Simulation summary

Formula & Space group & Theory & Total spin magnetic moment with spin-orbit coupling [μB per formula unit] \\
\hline
In3La8Sn & Pmmn & r2SCAN & 4.60 \\
Ba3Hf2O9Y & P-3m1 & r2SCAN & 0.99 \\
Bi2Sc5 & Cmcm & r2SCAN & 0.65 \\
Yb2GaPO6 & I4/m & r2SCAN & 0.14 \\